According to the Bethe-Salpeter equation (on r2SCAN's bands), monoclinic antimony(III) phosphate (SbPO4) in P21/m (gap: G0W0) has a binding energy of the lowest singlet exciton by the Bethe-Salpeter equation of 0.868 eV, a height of the first bright exciton above the lowest singlet of 88 meV, a separation of the lowest singlet from the first that isn't dark of 88 meV, a total oscillator strength of the first bright exciton of 1.82 per nm³, a best-polarised oscillator strength of the first bright exciton of 5.5 per nm³ and a height of the lowest singlet exciton above the lowest triplet of 1089.2 meV.

At the the Bethe-Salpeter equation (on r2SCAN's bands) level, BaTiTeO6 in Pmc21 shows a binding energy of the lowest singlet exciton by the Bethe-Salpeter equation of 0.569 eV, a height of the first bright exciton above the lowest singlet of 391 meV, a separation of the lowest singlet from the first that isn't dark of 30 meV, a total oscillator strength of the first bright exciton of 0.77 per nm³, a best-polarised oscillator strength of the first bright exciton of 2.3 per nm³ and a height of the lowest singlet exciton above the lowest triplet of 27.2 meV.

At the the Bethe-Salpeter equation (on r2SCAN's bands) level, CsKNaAlH2F4 in I-4m2 shows a binding energy of the lowest singlet exciton by the Bethe-Salpeter equation of 1.489 eV, a height of the first bright exciton above the lowest singlet of 0.000 meV, a separation of the lowest singlet from the first that isn't dark of 0.000 meV, a total oscillator strength of the first bright exciton of 4.70 per nm³, a best-polarised oscillator strength of the first bright exciton of 14.1 per nm³ and a height of the lowest singlet exciton above the lowest triplet of 972.9 meV.